Simulation summary

r²SCAN+rVV10 run on Fm-3m HfO2(110) on Im-3m Mo(110) (remark: this method missed its lab check) finished: out-of-plane static permittivity of the film's bulk crystal = 31.9, optical permittivity ε_opt of the film material (bulk crystal, along the film normal) = 4.93